Computed values

tetragonal Cs2CdF4 (cesium cadmium fluoride) (I4/mmm, no. 139) by r²SCAN -> electron density-of-states effective mass 0.49 mₑ, effective DOS N_c (T = 300 K) 8.7e+18 per cm³, energy difference between the first and second conduction bands 2.18 eV, m_h 2.5 mₑ, m_dh* 7.1 mₑ, valence band effective density of states N_v at 300 K 4.7e+20 per cm³
monoclinic Na2Si2O5 (P2_1/c, no. 14), electron carriers by r²SCAN + spin-orbit coupling -> Seebeck coefficient at 900 K and a carrier concentration of 1e+18 cm⁻³ -548 μV/K, Seebeck coefficient at 900 K and a carrier concentration of 1e+19 cm⁻³ -351 μV/K, Seebeck coefficient at 900 K and a carrier concentration of 1e+20 cm⁻³ -166 μV/K
monoclinic intermetallic FeNi5 (C2/m, no. 12) by r²SCAN -> Fe 3d PDOS per atom integrated over occupied states 6.6, occupied Fe 3d band centre relative to E_F -3.53 eV, Ni 3d PDOS per atom integrated over occupied states 8.8, occupied Ni 3d band centre relative to E_F -2.33 eV
monoclinic Cu4MnSe4 (copper manganese selenide) (C2/m, no. 12) by r²SCAN (remark: the magnetic order is undecided) -> magnetization M 0.00 μB per atom
monoclinic La3Cu2Si4 (lanthanum copper silicide) (C2/m, no. 12) by r²SCAN -> C11 162 GPa, C12 54.9 GPa, C13 47.3 GPa, C22 172 GPa, C23 55.5 GPa, C33 175 GPa
Rb2TlPaBr8 (P2/m) by r²SCAN+rVV10 -> theoretical energy gap 0.61 eV
LiCl(100) [Fm-3m] on a CaWO4(001) [I4_1/a] substrate by r²SCAN+rVV10 -> interface separation energy 0.772 J/m2, minimum interfacial distance 1.96 angstrom, interface dipole barrier -0.105 eV
Sc2HfNi4Ge4 (Immm) by r²SCAN -> unscreened plasma frequency 2.70 eV, Fermi velocity v_F (rms) 2.47 ×10⁵ m/s, bulk resistivity × electron mean free path 19.3 ×10⁻¹⁶ Ω m², min. plasma freq. 2.29 eV, maximum Drude plasma frequency 3.04 eV, product of resistivity and electron mean free path along the most favourable axis 15.9 ×10⁻¹⁶ Ω m²
Y3CBr5 (P-1) by r²SCAN+rVV10 -> ΔE_hull 0.0 meV per atom, cohesive energy E_c 4.94 eV atom⁻¹, theoretical density 4.55 g/cm3
BaBiO(BO3) (C2/m), at 300 K by r²SCAN -> κ_ph ∥ a 0.92 W/mK, κ_L along b 3.3 W/mK, κ_L along c 1.3 W/mK
tetragonal Tl2CdGeS4(100) (I-42m, no. 121) by r²SCAN -> surface energy σ 0.21 J/m2
Zr2V4Zn3N3 (C2/c) by r²SCAN -> density of states at the Fermi level 0.46 per eV per atom
monoclinic AgW2O2F9 (P2/c, no. 13) by r²SCAN+rVV10 -> C46 -1.5 GPa
tetragonal Sr2SeS (P4/mmm, no. 123) by HSE -> theoretical E_g^dir 3.22 eV, theoretical SOC-corrected band gap 3.12 eV
trigonal MoVGaC (molybdenum vanadium gallium carbide) (P-3m1, no. 164) by PET-OMat-S (machine-learned potential) -> G_H 104.3 GPa, Young's modulus E in the Hill approximation 259.1 GPa, elastic constant C11 279.8 GPa, elastic constant C12 75.03 GPa, elastic constant C13 128.5 GPa, elastic constant C33 289.2 GPa
Zr6GeAs3P2 (C2/m) by r²SCAN -> orbital-resolved DOS at E_F for Zr 4d (eV⁻¹ per Zr atom) 0.66, orbital-resolved DOS at E_F for Ge 4s (eV⁻¹ per Ge atom) 0.006, orbital-resolved DOS at E_F for Ge 4p (eV⁻¹ per Ge atom) 0.10, orbital-resolved DOS at E_F for As 4s (eV⁻¹ per As atom) 0.007, orbital-resolved DOS at E_F for As 4p (eV⁻¹ per As atom) 0.11, orbital-resolved DOS at E_F for P 3p (eV⁻¹ per P atom) 0.066
orthorhombic intermetallic Ta3AgAu2Zn6 (Cmmm, no. 65) by HSE -> theoretical energy gap 0.00 eV
CuHg2AlTe4 (I-4), temperature: 300, mass of: Hg, mass: 132.0 by Boltzmann equation in r²SCAN+rVV10, with Hg's mass set to 132 -> coherence fraction κ_C/(κ_P + κ_C) at 300 K from r2SCAN BTE calculations with one element's mass modified 5.90 %, Γ_4ph/Γ_total of heat-carrying phonons at 300 K (r2SCAN, BTE, mass of one element changed) 30.9 %, κ-weighted median phonon MFP at 300 K with mass substitution on one element (Boltzmann transport, r2SCAN meta-GGA) 68.7 nm, κ_L along a at 300 K (BTE, r2SCAN, one element's mass modified) 1.41 W/mK, κ_l,b (300 K, BTE, r2SCAN, mass substitution on one element) 1.41 W/mK, c-axis lattice thermal conductivity at 300 K from the Boltzmann transport equation in r2SCAN with the atomic mass of one element altered 1.47 W/mK
orthorhombic Ge2ON2 (Cmc2_1, no. 36), H interstitial, at the defect's most favorable μ limit by r²SCAN with HSE06 band edges -> formation energy ΔE_f with the Fermi level at the center of the bandgap 0.41 eV
cubic ZnRh2O4 (zinc rhodium oxide) (Fd-3m, no. 227) by r²SCAN -> compression modulus 201 GPa
monoclinic Na3La2NdTe6 (sodium lanthanum neodymium telluride) (C2/m, no. 12) by r²SCAN+rVV10 -> energy offset between the first and second valence bands 0.00 eV
tetragonal Be(H2PO2)2 (P4_12_12, no. 92) by r²SCAN+rVV10 -> nearest-neighbour H–P distance 1.40 angstrom, nearest-neighbour P–O distance 1.51 angstrom, nearest-neighbour Be–O distance 1.61 angstrom
monoclinic BaTa(PO4)2 (C2/m, no. 12) by r²SCAN -> magnetization M 0.00 μB per atom
triclinic CuZnP2O7 (P-1, no. 2) by r²SCAN shifted to the HSE06 gap -> direct absorption edge (α = 1 μm⁻¹) 4.43 eV, theoretical absorption onset energy minus bandgap 0.03 eV, direct absorption edge (α = 10 μm⁻¹) 4.63 eV, α at 589 nm (direct transitions only) 0.00 per μm, limiting efficiency of a 0.5-micrometre-thick solar cell based on the direct absorption spectrum 0.0 %
orthorhombic intermetallic V5W6Mo (Immm, no. 71) by r²SCAN -> unscreened Drude plasma energy 6.89 eV, unscreened plasma energy (minimum over polarisation directions) 6.69 eV, lowest plasmon frequency 16.33 eV, α_s (opaque sample) 35 %, luminous transmittance of a 10 nm thick film 18 %, width of the hyperbolic region 0.00 eV
monoclinic Th2BeSiC (P2_1/m, no. 11) by r²SCAN -> CIE L* 72, color coordinate a* 2, CIELAB yellow-blue coordinate b* 4, chroma C* 4
orthorhombic ScCu2Si (scandium copper silicide) (Cmcm, no. 63) by r²SCAN -> C44 65.0 GPa, C55 96.7 GPa, C66 52.6 GPa
Mg6PdSb2 (P-62m) by r²SCAN -> main component V_zz of the EFG tensor at Pd 6.28 ×10²¹ V/m², Pd quadrupolar asymmetry parameter η_Q 0.00, unsigned quadrupole coupling constant (QCC) of Pd 100 MHz, highest-frequency Pd NQR line 30.1 MHz, main component V_zz of the EFG tensor at Sb -4.71 ×10²¹ V/m², Sb quadrupolar asymmetry parameter η_Q 0.00
TiAl3(101) [I4/mmm] on a TiSi2(010) [Cmcm] substrate by r²SCAN+rVV10 -> interface separation energy 3.32 J/m2, minimum interfacial distance 2.41 angstrom, ΔΦ (film relative to the substrate) 0.547 eV
monoclinic RbHSO4 (P2_1/c, no. 14) by r²SCAN (remark: without LO-TO splitting) -> maximum zone-center phonon frequency (no LO-TO splitting) 2989 1/cm
tetragonal BaSi2As2 (P4_2mc, no. 105) by r²SCAN+rVV10 -> nearest-neighbour Si–As distance 2.35 angstrom, nearest-neighbour Ba–As distance 3.36 angstrom
Y2NICl2 (C2/m) by r²SCAN+rVV10 -> nearest-neighbour Y–N distance 2.22 angstrom, nearest-neighbour Y–Cl distance 2.73 angstrom, nearest-neighbour Y–I distance 3.10 angstrom